Computed values

Ni4PdCo2Mn (P-4m2, tetragonal) | LDA (remark: another spin order may be lower) | total magnetization: 8.11 μB per formula unit
MnCo2Ni5 (Cmmm) | r2SCAN (remark: another spin order may be lower) | total magnetic moment: 10.40 μB/formula unit
Ir5V2Ti (Pbam, orthorhombic) | r2SCAN | total magnetic moment: 0.89 μB per formula unit
Co2Sc3Mg (P4/mmm, tetragonal) | PBEsol+SOC | magnetic moment: 0.90 μB/formula unit